First-principles data

formula	space group	system	method	result
TaOI2	Pmmn, #59	temperature: 300	r2SCAN+rVV10	Tr(κ_L)/3 of the isotopically pure material at 300 K (BTE, r2SCAN functional) 11.06 W/(m K); four-phonon scattering fraction for heat-carrying modes at 300 K from the Boltzmann transport equation with r2SCAN 11 %; cutoff MFP giving half of the total lattice thermal conductivity at 300 K by the BTE with the r2SCAN meta-GGA 33.8 nm; r2SCAN BTE lattice thermal conductivity along c at 300 K 11.65 W/(m K)
half-Heusler VRuSb	-	-	r²SCAN	Tr(κ_L)/3 of the isotopically pure material at 300 K (BTE, r2SCAN functional) 17.13 W/(m K); four-phonon scattering fraction for heat-carrying modes at 300 K from the Boltzmann transport equation with r2SCAN 6 %